| Formula | Symmetry | Theory | Result | lab value |
|---|---|---|---|---|
| CaLaPd5As2 | P4/mmm, tetragonal | r²SCAN | hull distance 64 meV per atom; cohesive energy 4.42 eV per atom; N(E_F) 0.22 per eV per atom; unenhanced Sommerfeld coefficient γ 4.77 mJ/(mol K²); ρ 8.59 g/cm³ | - |
| AgAu2Zn8 | Immm, orthorhombic | r²SCAN | hull distance 35 meV per atom; cohesive energy 2.06 eV per atom; N(E_F) 0.22 per eV per atom; unenhanced Sommerfeld coefficient γ 5.6 mJ/(mol K²); ρ 9.95 g/cm³; E_form (SOC) -0.121 eV per atom | - |
| BaAg2ZnSn | Imm2, orthorhombic | r²SCAN | hull distance 62 meV per atom; cohesive energy 2.82 eV per atom; N(E_F) 0.32 per eV per atom; unenhanced Sommerfeld coefficient γ 3.80 mJ/(mol K²); ρ 7.17 g/cm³; E_form (SOC) -0.319 eV per atom | - |
| YRu2RhGa4 | R-3m, rhombohedral | r²SCAN | hull distance 75 meV per atom; cohesive energy 4.74 eV per atom; N(E_F) 0.42 per eV per atom; unenhanced Sommerfeld coefficient γ 8.00 mJ/(mol K²); ρ 8.64 g/cm³ | - |
| Mn2GaC | R-3m, rhombohedral | r²SCAN | hull distance 28 meV per atom; cohesive energy 4.37 eV per atom; N(E_F) 0.27 per eV per atom; unenhanced Sommerfeld coefficient γ 2.56 mJ/(mol K²); ρ 7.03 g/cm³ | Mn2GaC (P63/mmc): density = 6.96 g/cm³ (theoretical density from lattice parameters) |
| BrCl3F4 | P-1, triclinic | r2SCAN+rVV10 | hull distance 140 meV per atom; cohesive energy 1.69 eV per atom; N(E_F) 0.07 per eV per atom; unenhanced Sommerfeld coefficient γ 1.28 mJ/(mol K²); ρ 2.66 g/cm³ | - |
| TmFe4Al8 | I4/mmm, tetragonal | r²SCAN | hull distance 0.0 meV per atom; N(E_F) 0.46 per eV per atom; unenhanced Sommerfeld coefficient γ 14.0 mJ/(mol K²); ρ 5.38 g/cm³; net moment of the non-4f electrons 6.93 μB per formula unit | - |
| TiNi12Al3 | P4/mmm | r²SCAN | hull distance 0.0 meV per atom; cohesive energy 4.90 eV per atom; N(E_F) 0.58 per eV per atom; unenhanced Sommerfeld coefficient γ 22.1 mJ/(mol K²); ρ 7.82 g/cm³ | - |
| Ag3OF2 | Pnma, orthorhombic | r²SCAN | hull distance 48 meV per atom; cohesive energy 2.98 eV per atom; N(E_F) 0.34 per eV per atom; unenhanced Sommerfeld coefficient γ 4.86 mJ/(mol K²); ρ 7.63 g/cm³ | - |
| V2Rh3Zn | P4/mmm, tetragonal | r²SCAN | hull distance 26 meV per atom; cohesive energy 4.98 eV per atom; N(E_F) 0.62 per eV per atom; unenhanced Sommerfeld coefficient γ 8.76 mJ/(mol K²); ρ 9.75 g/cm³ | - |
| Ti3Sn | Pm-3m, cubic | r²SCAN | hull distance 41 meV per atom; cohesive energy 4.63 eV per atom; N(E_F) 0.84 per eV per atom; unenhanced Sommerfeld coefficient γ 7.88 mJ/(mol K²); ρ 5.91 g/cm³; E_form (SOC) -0.303 eV per atom | Ti3Sn (P63/mmc): density = 6 g/cm³ |
| YPtBi | F-43m | r2SCAN+rVV10 | hull distance 0.0 meV per atom; cohesive energy 5.49 eV per atom; N(E_F) 0.01 per eV per atom; unenhanced Sommerfeld coefficient γ 0.06 mJ/(mol K²); ρ 11.01 g/cm³; E_form (SOC) -1.096 eV per atom | - |
| CrSn2O5 | P-1 | r2SCAN+U | hull distance 206 meV per atom; N(E_F) 0.18 per eV per atom; unenhanced Sommerfeld coefficient γ 3.44 mJ/(mol K²); ρ 6.22 g/cm³; E_form (SOC) -1.822 eV per atom | - |
| MnPd14Au | P4/mmm, tetragonal | r²SCAN | hull distance 4 meV per atom; cohesive energy 4.11 eV per atom; N(E_F) 1.11 per eV per atom; unenhanced Sommerfeld coefficient γ 42.1 mJ/(mol K²); ρ 11.97 g/cm³; E_form (SOC) -0.111 eV per atom | - |
| HfTiZn4 | Pmmm, orthorhombic | r²SCAN | hull distance 49 meV per atom; cohesive energy 3.07 eV per atom; N(E_F) 0.65 per eV per atom; unenhanced Sommerfeld coefficient γ 9.18 mJ/(mol K²); ρ 8.56 g/cm³; E_form (SOC) -0.243 eV per atom | - |
| SrCuP2 | Fmm2 | r²SCAN | hull distance 104 meV per atom; cohesive energy 3.80 eV per atom; N(E_F) 0.50 per eV per atom; unenhanced Sommerfeld coefficient γ 4.76 mJ/(mol K²); ρ 4.45 g/cm³ | - |